DFT results

r2SCAN with HSE06 band edges predicts that a thulium substitutional on copper in Cu2 Hf1 S1 Te2 in No. 12 (on the 4i (0.05, 0, 0.14) site) (remark: 4f levels left out) has a transition level above valence band (+2/+1) of 0.29 eV, a transition level below conduction band (+2/+1) of 0.11 eV, a transition level above valence band (+1/0) of 0.38 eV and a transition level below conduction band (+1/0) of 0.03 eV.

r2SCAN, Reuss's bound at 300 K predicts that orthorhombic NiCoMg in Amm2 has a Reuss bulk modulus at 300 K by r2SCAN of 119.6 GPa.

DFT-r2SCAN predicts that the 193Ir Mössbauer spectrum of IrCu4Zn in Cmmm has an isomer shift against Ir metal (Ir) of -0.68 mm/s.

r2SCAN+rVV10 gives amorphous Hf42Zr30Ti28 oxide (remark: a learned potential made the glass) a density of 6.894 g/cm³, a Young's modulus of 143.263 GPa, a mean coordination of the cations of 6.380, a mean bond length of 2.079 Å and a formation energy of -3.587 eV/atom.

DFT-r2SCAN gives orthorhombic MoScB3 in Cmcm a shear modulus of 224 GPa, a Young's modulus of 517 GPa, a Poisson ratio of 0.15, a density of 5.79 g/cm³, a hydrostatic bulk modulus of 248 GPa and a universal anisotropy index of 0.15.

DFT-r2SCAN gives NiBO3 in R-3 an energy of formation of -1.8 eV per atom.

DFT-HSE06 gives the W_Ti defect (site 1 of 2) in rhombohedral MoTi4C5 in R-3m (substitution level 1/16) a density of states within about 0.4 eV of the Fermi level of 0.220 states/eV per atom.

r2SCAN+rVV10 gives orthorhombic RaAsF in Cmcm an energy of formation of -2.5 eV per atom.